Simulation summary

## DyNaS<sub>2</sub> (space group #166), under biaxial strain of +1% in the (11-20) plane
MS1 results
maximum local spin moment: 4.774 μB

## ReLi<sub>2</sub>Br<sub>6</sub> (space group #148)
DD-r²SCANH results
remark: not the ground state
maximum local spin moment: 2.320 μB

## MnB (space group Cmcm), -0.8% biaxial strain in the (010) plane
DFT (LDA) results
remark: doubtful: the pseudopotential, basis or grid may have caused an error
maximum local spin moment: 1.843 μB

## CrSCl (space group P3m1), at 2 GPa
HLE17 results
maximum local spin moment: 3.352 μB

## CrBaSeO<sub>6</sub> (space group #5)
DFT (r2SCAN) results
maximum local spin moment: 2.000 μB

## NiK<sub>2</sub>O<sub>2</sub>, (110) thin film, around 11 angstroms thick, outermost nickel swapped out for iron
hybrid DFT (HSE06) results
remark: doubtful: differences from other cells or methods may come from unequal k-meshes, smearings or other settings
maximum local spin moment: 3.148 μB

## MgMnC2O6 (space group R-3), -1.5% biaxial strain in the (10-10) plane
hybrid DFT (HSE06) results
maximum local spin moment: 4.483 μB
energy difference ΔE with respect to the unstrained lattice: 2.829 meV/atom
avg. in-plane stress (+ = tension): -3.118 GPa

## PtErO<sub>2</sub> (space group #166)
TM results
maximum local spin moment: 2.889 μB

## BiMn<sub>2</sub>BaAs (space group #107)
M06-SX results
remark: not the ground state
maximum local spin moment: 4.232 μB

## LiLa2FeO6 (space group R-3)
BEEF-vdW results
remark: not the ground state
maximum local spin moment: 2.371 μB

## ReF<sub>6</sub> (space group #162)
DFT (r2SCAN) results
maximum local spin moment: 0.843 μB